First-principles data

Compound, Symmetry, Method, Result
CaICl, #164, r2SCAN meta-GGA, unit cell volume 212.9 Å³; number of formula units Z 2
Cs2SnCl5I, #107, r2SCAN meta-GGA, cell volume (Z = 2) 628.2 Å³